DFT results

Task: estimate the r2SCAN result for orthorhombic Zr3Pt3ZnIn2 (Amm2).
Answer: convex hull distance ΔE_hull 4 meV atom⁻¹, cohesion energy 5.41 eV atom⁻¹, electronic density of states at the Fermi level N(E_F) 0.32 per eV per atom, bare electronic specific heat coefficient γ 6.75 mJ/(mol K²), density ρ 11.3 g cm⁻³ and DFT+SOC formation energy -0.919 eV atom⁻¹

Task: estimate the PET-MAD, harmonic, at constant volume, on a structure that the potential relaxed and DFT didn't result for orthorhombic CuGaP (Pmm2).
Answer: lattice specific heat C_v at 298 K (harmonic phonons, ML potential) 67.5 J/(mol K)

Task: estimate the r²SCAN+rVV10 result for orthorhombic Ba3Se2S (Immm).
Answer: 50 K vibrational entropy 40.8 J/(mol K), 100 K vibrational entropy 109.2 J/(mol K), 200 K vibrational entropy 201.6 J/(mol K), 298 K vibrational entropy 259.2 J/(mol K), 600 K vibrational entropy 362.4 J/(mol K) and 1000 K vibrational entropy 438.0 J/(mol K)

Task: estimate the r²SCAN+rVV10 result for hexagonal LaPdSb (P63/mmc).
Answer: convex hull distance ΔE_hull 0.0 meV atom⁻¹, cohesion energy 5.09 eV atom⁻¹, electronic density of states at the Fermi level N(E_F) 0.18 per eV per atom, bare electronic specific heat coefficient γ 1.29 mJ/(mol K²), density ρ 8.07 g cm⁻³ and DFT+SOC formation energy -1.261 eV atom⁻¹

Task: estimate the r2SCAN result for Y10Ga3Si3 (P-62m).
Answer: convex hull distance ΔE_hull 10 meV atom⁻¹, cohesion energy 4.67 eV atom⁻¹, electronic density of states at the Fermi level N(E_F) 0.45 per eV per atom, bare electronic specific heat coefficient γ 17.1 mJ/(mol K²) and density ρ 4.79 g cm⁻³

Q: What does r²SCAN+U give for trigonal CoPtAsO6 (P-31c)?
A: The convex hull distance ΔE_hull is 41 meV atom⁻¹, the electronic density of states at the Fermi level N(E_F) is 0.35 per eV per atom, the bare electronic specific heat coefficient γ is 7.38 mJ/(mol K²), the density ρ is 7.60 g cm⁻³ and the DFT+SOC formation energy is -1.100 eV atom⁻¹.

Task: estimate the r2SCAN result for orthorhombic Fe8Sn2B3 (Pmmn).
Answer: convex hull distance ΔE_hull 127 meV atom⁻¹, cohesion energy 4.84 eV atom⁻¹, electronic density of states at the Fermi level N(E_F) 0.50 per eV per atom, bare electronic specific heat coefficient γ 15.2 mJ/(mol K²), density ρ 7.89 g cm⁻³ and DFT+SOC formation energy -0.041 eV atom⁻¹

Task: estimate the r2SCAN result for filled skutterudite EuRu4Sb12.
Answer: convex hull distance ΔE_hull 0.0 meV atom⁻¹, cohesion energy 3.77 eV atom⁻¹, electronic density of states at the Fermi level N(E_F) 0.57 per eV per atom, bare electronic specific heat coefficient γ 23.0 mJ/(mol K²), density ρ 8.22 g cm⁻³ and DFT+SOC formation energy -0.364 eV atom⁻¹
Experiment gives EuRu4Sb12 (Im-3) a Sommerfeld coefficient of 72.9 mJ/(mol K²) (filled skutterudite, single crystal).

Q: What does r2SCAN give for rhombohedral CuSiPS (R3m)?
A: The lowest optical phonon frequency at Γ (imaginary shown as negative) is 92.55 1/cm, the directionally averaged linear coefficient of thermal expansion (CTE) at room temperature is 6.822 ppm/°C, the α_⊥c(300 K) is 5.384 ppm/°C, the c-axis coefficient of thermal expansion (CTE) at room temperature is 9.697 ppm/°C, the Grüneisen parameter at room temperature is 1.013 and the C_p(300 K) is 84.88 J/(mol K).

Q: What does r²SCAN+rVV10 give for melt-quenched amorphous Al0.7Si0.3O1.1N0.367 (remark: a learned potential made the glass)?
A: The vibrational contribution to the entropy at room temperature is 1.49 k_B per atom and the zero point energy E_ZP is 97.0 meV atom⁻¹.

Q: What does r2SCAN give for V3CrAl2C2 (P3m1)?
A: The convex hull distance ΔE_hull is 53 meV atom⁻¹, the cohesion energy is 5.46 eV atom⁻¹, the electronic density of states at the Fermi level N(E_F) is 0.54 per eV per atom, the bare electronic specific heat coefficient γ is 10.16 mJ/(mol K²) and the density ρ is 5.00 g cm⁻³.

Q: What does PBEsol+DMFT give for tetragonal AlMo4 (I4/m)?
A: The electronic heat capacity coefficient is 7.745 mJ/(mol K²).

Task: estimate the r2SCAN result for tetragonal La2Rh3InGe4 (P-4m2).
Answer: convex hull distance ΔE_hull 62 meV atom⁻¹, cohesion energy 5.02 eV atom⁻¹, electronic density of states at the Fermi level N(E_F) 0.51 per eV per atom, bare electronic specific heat coefficient γ 12.0 mJ/(mol K²) and density ρ 8.37 g cm⁻³

Task: estimate the r2SCAN result for monoclinic Ca5As4P4 (C2/m).
Answer: 50 K vibrational entropy 34 J/(mol K), 100 K vibrational entropy 122 J/(mol K), 200 K vibrational entropy 282 J/(mol K), 298 K vibrational entropy 395 J/(mol K), 600 K vibrational entropy 611 J/(mol K) and 1000 K vibrational entropy 775 J/(mol K)

Task: estimate the r2SCAN result for orthorhombic ZrPdZn2 (Cmcm).
Answer: convex hull distance ΔE_hull 52 meV atom⁻¹, cohesion energy 3.65 eV atom⁻¹, electronic density of states at the Fermi level N(E_F) 0.73 per eV per atom, bare electronic specific heat coefficient γ 6.84 mJ/(mol K²) and density ρ 8.30 g cm⁻³

Task: estimate the r²SCAN+rVV10 result for GdSc2Se4 (P2/m).
Answer: convex hull distance ΔE_hull 6 meV atom⁻¹, cohesion energy 5.39 eV atom⁻¹, electronic density of states at the Fermi level N(E_F) 0.33 per eV per atom, bare electronic specific heat coefficient γ 5.39 mJ/(mol K²) and density ρ 5.47 g cm⁻³

Task: estimate the r2SCAN result for hexagonal Y2CuSi3 (P6/mmm).
Answer: convex hull distance ΔE_hull 12 meV atom⁻¹, cohesion energy 5.14 eV atom⁻¹, electronic density of states at the Fermi level N(E_F) 0.31 per eV per atom, bare electronic specific heat coefficient γ 4.44 mJ/(mol K²) and density ρ 4.82 g cm⁻³

Task: estimate the PBEsol+DMFT result for orthorhombic HfIrNi (Cmcm).
Answer: electronic heat capacity coefficient 6.402 mJ/(mol K²)

Q: What does r2SCAN give for CdSiP2 chalcopyrite?
A: The directionally averaged linear coefficient of thermal expansion (CTE) at room temperature is 4.689 ppm/°C, the Grüneisen parameter at room temperature is 0.707, the C_p(300 K) is 85.24 J/(mol K) and the S_298.15 is 105.28 J/(mol K).
In experiments on it, the linear thermal expansion coefficient is 11 10⁻⁶/K (along a, 300 to 570 K) and the standard entropy is 122.2 J/(mol K).

Task: estimate the r2SCAN result for triclinic Au4In2Ge (P-1).
Answer: convex hull distance ΔE_hull 60 meV atom⁻¹, cohesion energy 3.30 eV atom⁻¹, electronic density of states at the Fermi level N(E_F) 0.34 per eV per atom, bare electronic specific heat coefficient γ 5.53 mJ/(mol K²), density ρ 12.27 g cm⁻³ and DFT+SOC formation energy -0.106 eV atom⁻¹

Q: What does PBEsol+DMFT give for cubic TiV3CN3 (Pm-3m)?
A: The electronic heat capacity coefficient is 20.176 mJ/(mol K²).

Task: estimate the r2SCAN result for α-SnS (Pnma) (at 1.5 GPa).
Answer: lowest optical phonon frequency at Γ (imaginary shown as negative) 42.79 1/cm, directionally averaged linear coefficient of thermal expansion (CTE) at room temperature 10.73 ppm/°C, Grüneisen parameter at room temperature 0.670, C_p(300 K) 47.54 J/(mol K) and S_298.15 75.58 J/(mol K)
As measured, SnS (Pnma) at ambient pressure has a heat capacity of 49.25 J/(mol K) (298 K). As measured, SnS (orthorhombic, Pnma) at ambient pressure has a standard entropy of 77 J/(mol K) (298 K). As measured, SnS (α, Pnma) at ambient pressure has a linear thermal expansion coefficient of 14.1 10⁻⁶/K (300 K, average over axes).

Q: What does r2SCAN give for Ti3Al (I4/mmm)?
A: The lowest optical phonon frequency at Γ (imaginary shown as negative) is 193.3 1/cm, the directionally averaged linear coefficient of thermal expansion (CTE) at room temperature is 7.823 ppm/°C, the Grüneisen parameter at room temperature is 1.199, the C_p(300 K) is 93.84 J/(mol K) and the S_298.15 is 105.16 J/(mol K).
Experiment gives Ti3Al (D0_19, P63/mmc) a linear thermal expansion coefficient of 12 10⁻⁶/K.

Q: What does r²SCAN+rVV10 give for monoclinic SbTeSe (C2/m)?
A: The 50 K vibrational entropy is 28.2 J/(mol K), the 100 K vibrational entropy is 63.6 J/(mol K), the 200 K vibrational entropy is 109.8 J/(mol K), the 298 K vibrational entropy is 138.3 J/(mol K), the 600 K vibrational entropy is 189.9 J/(mol K) and the 1000 K vibrational entropy is 228.0 J/(mol K).

Q: What does r2SCAN give for orthorhombic LiMgN (Pnma)?
A: The 50 K vibrational entropy is 0.6 J/(mol K), the 100 K vibrational entropy is 5.4 J/(mol K), the 200 K vibrational entropy is 23.4 J/(mol K), the 298 K vibrational entropy is 42.0 J/(mol K), the 600 K vibrational entropy is 85.8 J/(mol K) and the 1000 K vibrational entropy is 122.1 J/(mol K).

Task: estimate the r²SCAN+rVV10 result for Ba2PdCuSb2 (P-6m2).
Answer: convex hull distance ΔE_hull 0.0 meV atom⁻¹, cohesion energy 4.04 eV atom⁻¹, electronic density of states at the Fermi level N(E_F) 0.24 per eV per atom, bare electronic specific heat coefficient γ 3.48 mJ/(mol K²), density ρ 6.51 g cm⁻³ and DFT+SOC formation energy -0.937 eV atom⁻¹

Task: estimate the r²SCAN+rVV10 result for melt-quenched amorphous 52.8ZrO2·22.7Ta2O5·16HfO2·8.6SiO2 (remark: a learned potential made the glass).
Answer: vibrational contribution to the entropy at room temperature 2.33 k_B per atom and zero point energy E_ZP 71.8 meV atom⁻¹

Task: estimate the r2SCAN result for LaCu2SbAs (P4/nmm).
Answer: convex hull distance ΔE_hull 60 meV atom⁻¹, cohesion energy 4.11 eV atom⁻¹, electronic density of states at the Fermi level N(E_F) 0.20 per eV per atom, bare electronic specific heat coefficient γ 2.35 mJ/(mol K²), density ρ 7.58 g cm⁻³ and DFT+SOC formation energy -0.686 eV atom⁻¹

Q: What does PBEsol+DMFT give for La2CoRu2Ni (C2/m) (on the lattice of La2IrRu2Ni)?
A: The electronic heat capacity coefficient is 25.338 mJ/(mol K²).

Task: estimate the PBEsol+DMFT result for a (100)-oriented tetragonal TbRu2P2 surface (I4/mmm) (6.0 Å slab).
Answer: electronic heat capacity coefficient 5.970 mJ/(mol K²)

Q: What does r2SCAN give for NiRu2IrAl4 (R-3m)?
A: The convex hull distance ΔE_hull is 7 meV atom⁻¹, the cohesion energy is 5.71 eV atom⁻¹, the electronic density of states at the Fermi level N(E_F) is 0.17 per eV per atom, the bare electronic specific heat coefficient γ is 3.20 mJ/(mol K²), the density ρ is 9.04 g cm⁻³ and the DFT+SOC formation energy is -0.855 eV atom⁻¹.

Q: What does r2SCAN give for HfMn4Al (F-43m)?
A: The convex hull distance ΔE_hull is 76 meV atom⁻¹, the cohesion energy is 3.95 eV atom⁻¹, the electronic density of states at the Fermi level N(E_F) is 0.60 per eV per atom, the bare electronic specific heat coefficient γ is 8.46 mJ/(mol K²), the density ρ is 8.20 g cm⁻³ and the DFT+SOC formation energy is -0.140 eV atom⁻¹.